Calculated properties

[DFT-r2SCAN] MgMnIr4Ga2 (P4/mmm): worst-axis resistivity scaling figure of merit ρ0 × λ = 15.3 ×10⁻¹⁶ Ω m²
[DFT-r2SCAN] Zr3BiO (Cmcm), (150) surface (remark: perhaps lowered by a distortion): γ_surf = 0.88 J/m2
[DFT-r2SCAN] HfNb2Cr8Al (R3m): volume-specific absorption cross-section σ_abs/V of a small sphere in H₂O (400–700 nm) = 9.0 μm²/μm³, volume-specific absorption cross-section σ_abs/V of a small sphere in H₂O (700–1350 nm) = 2.9 μm²/μm³
[r²SCAN+U] NiRhF6 (P312): net spin moment = 0.38 μB/atom
[r²SCAN+rVV10] C17H14O5S (P-1): electron DOS effective mass = 4.2 m_e, electron effective density of states (Nc) at 300 K = 2.1e+20 per cm³, energy separation between the two lowest conduction bands = 0.33 eV, effective mass of a hole (m*h) = 8.5 m_e, mh* (DOS) = 8.5 m_e, valence-band effective DOS at 300 K = 6.2e+20 per cm³
[DFT-r2SCAN] TiNiRhCu (Pmmm): L* = 86, CIE a* = -2, CIELAB b* = 2, CIELAB chroma = 3
[DFT-r2SCAN] Ag10Si3S11 (P-1): formation energy relative to the convex hull = 0.0 meV per atom, E_coh = 3.53 eV/atom, calculated density = 5.12 g/cm3 [experiment: Ag10Si3S11 (triclinic): density 5.158 g/cm³ (calculated from X-ray cell)]
[DFT-r2SCAN] Ca3Mg4Ga4 (Immm): 4s-projected electron count per Ga site in the occupied bands = 1.6, occupied Ga 4s band centre relative to EF = -6.02 eV, 4p-projected electron count per Ga site in the occupied bands = 3.4, occupied Ga 4p band centre relative to EF = -1.60 eV
[r²SCAN+rVV10] Ba12Pt2Bi5 (C2/m): net spin moment = 0.05 μB/atom
[DFT-r2SCAN] UMoC2 (Pnma), (102) surface: WF = 3.05 eV
[DFT-r2SCAN] Hf5Fe4Ru (P4/mmm): Ru-site Vzz = 0.85 ×10²¹ V/m², EFG asymmetry parameter η at the Ru site = 0.00, absolute value of the nuclear quadrupole coupling constant of ruthenium = 9.49 MHz, highest Ru NQR frequency = 2.85 MHz
[rVV10] Pd2Se3 (Cmcm), sheet, 2 layers: energy of cleavage = 0.44 J/m2
[r²SCAN+rVV10] rock salt thorium monoselenide: ħω_p = 5.44 eV, √⟨v_F²⟩ = 6.59 ×10⁵ m/s, resistivity–mean free path product (ρλ) = 11.4 ×10⁻¹⁶ Ω m²
[DFT-r2SCAN] Nb2Pd9Au (P4/mmm): wavelength of the reflectance dip = 480 nm, minimum reflectance of the dip = 59 %
[r²SCAN+rVV10 with HSE06 band edges] epsilon-gallium selenide, nitrogen incorporated on the selenium sublattice, site 2i at 2/3 1/3 0.15, in the growth that favours it most: defect formation energy ΔHD,q (q = +1, EF = EV) = 2.96 eV, defect formation energy ΔHD,q (q = 0, EF = EV) = 2.20 eV, defect formation energy ΔHD,q (q = -1, EF = EV) = 2.38 eV
[r²SCAN+rVV10] SiO2(001) (P4_12_12)/cubic LaP(100) junction: shortest distance across the interface = 2.16 Å
[r²SCAN+U and HSE06] Ca2Mn2Si4O11(OH)4·2H2O (C2): single-crystal elastic constant C44 = 41.0 GPa, single-crystal elastic constant C55 = 55.5 GPa, single-crystal elastic constant C66 = 39.7 GPa, single-crystal elastic constant C15 = -24.4 GPa, single-crystal elastic constant C25 = -10.7 GPa, single-crystal elastic constant C35 = -14.2 GPa
[r²SCAN+rVV10] orthorhombic Cu3Sn(001)/P-AuBr(001) junction: shortest distance across the interface = 3.56 Å, interface dipole barrier = 0.09 eV
[DFT-r2SCAN] Nb7Ga24Sb (P4/mmm), Sb in dilute solid solution (remark: with the Sb on Ga): dopant solution energy = 1.56 eV, E_sol(dopant) at the solubility limit = 1.82 eV, change in supercell volume induced by a single dopant atom = 8.9 Å^3, dopant–vacancy binding energy = 0.89 eV
[DFT-r2SCAN] Sc6IrO12 (R-3), (0001) surface, terminated by 3 O over 3 O and 3 Sc: displacement of surface oxygen atoms away from the middle of the slab = -0.10 Å
[DFT-r2SCAN] MnRh12Pt3 (P4/mmm): μ_0M_s = 0.063 T, spin polarization at EF = 10 %
[DFT-PBEsol] Ti7Si4N13 (R-3m): calculated band gap = 0.00 eV
[DFT-r2SCAN] wurtzite aluminum nitride (P6_3mc), aluminum vacancy defect (remark: v_Al can rearrange into a lower defect): (+/0) donor level above the valence band = 0.33 eV, (0/−) acceptor level above the valence band = 1.50 eV, (−/2−) double acceptor level above the valence band = 1.94 eV, (2−/3−) triple acceptor level above the valence band = 2.38 eV
[r²SCAN+rVV10] BaCa2P2 (P-3m1), (10-11) surface, ending in Ca over P, from the bulk band edges: conduction band minimum below the vacuum level = 1.74 eV
[DFT-r2SCAN] Ba5Si8O21 (Cc), no spin: heat of formation = -3.19 eV/atom
[DD-RSH-CAM] indium nitrate (Cc), oxygen vacancy defect (remark: further charges may be stable): (+/0) donor level above the valence band = 3.20 eV, (+/0) donor level below the conduction band = 5.91 eV
[DFT-r2SCAN] ordered Mg1.5Zn0.5Cu (P4/mmm): interband ε2 at 3 eV = 3.7, interband ε2 at 5 eV = 2.7
[HISS+SOC] InSnO2 (R-3m): calculated band gap = 0.00 eV
[DFT-r2SCAN] Ba4BiSbO8 (Cmmm): me* = 0.54 m_e
[r²SCAN with HSE06 band edges] ordered CdGe0.5Si0.5P2 (I-4), oxygen incorporated on the phosphorus sublattice: zero-phonon line (ZPL) for electron capture at q = 0 = 1.14 eV, reorganisation energy λ for electron capture by a centre of charge 0 = 0.49 eV, mean phonon energy of the q → q − 1 electron-capture transition with q = 0 = 30 meV, lower bound on the Huang–Rhys factor S for electron capture in charge state 0 = 16.3, classical barrier height Eb for radiationless electron capture at defect charge 0 = 0.21 eV, Eem (radiative e⁻ capture, initial charge 0) = 0.65 eV
[DFT-PBEsol] InGaBAlAs4 (Pm), on the lattice of InGaBAlP4 (remark: without LO-TO splitting): highest-frequency Γ mode without LO–TO splitting = 633 1/cm
[SevenNet-l3i5 (machine-learned potential)] TiNbPt10 (C2/m) (remark: without LO-TO splitting): highest-frequency Γ mode without LO–TO splitting = 197 1/cm